Calculated properties

chalcopyrite CuAlTe₂(110) surface | the study of adsorption in HSE06+D4 (starting from r2SCAN's structures) (remark: at this coverage) | adsorption energy of H by HSE06+D4 0.60 eV